r²SCAN predicts that the U-Co-Al compound U2Co6Al19 (space group C2/m) has a total magnetic moment per atom of 0.0 Bohr magnetons per atom.